We ran HSE06 on C₁₂H₁₂ClN₃O₅ [P1̄] and found that its computed electronic band gap is 2.80 eV.
When Sn₃Si₃N₈ [C2] is calculated with evGW0@r2SCAN, the computed electronic band gap is 2.94 eV.
We ran r2SCAN on CrAu₂Ni [I4̄m2] (lattice fixed to that of CrPt₂Ni) and found that its computed electronic band gap is 0.00 eV.
When AuHg8As15 [Cm] is calculated with r2SCAN+rVV10, the computed electronic band gap is 0.00 eV.